First-principles data

Calculations on CuAgAl2 (Cmcm, orthorhombic) with DFT-r2SCAN yield a real part of the relative permittivity at 633 nm of -16 and an imaginary part of the relative permittivity at 633 nm of 44.